Computed values

We ran r²SCAN on TbBi2O4Br (P4/mmm, No. 123) and found that its bulk/shear modulus ratio is 1.79, its speed of longitudinal sound waves is 3.90 km/s, its transverse elastic wave velocity v_t is 2.21 km/s, its average sound velocity is 2.45 km/s, its T_Debye is 281 K and its minimum phonon thermal conductivity is 0.69 W/m-K. When Ba5O(PO4)3 (P6_3/m, No. 176) is calculated with r²SCAN, the bulk/shear modulus ratio is 2.39, the speed of longitudinal sound waves is 4.80 km/s, the transverse elastic wave velocity v_t is 2.49 km/s, the average sound velocity is 2.78 km/s, the T_Debye is 324 K and the minimum phonon thermal conductivity is 0.83 W/m-K.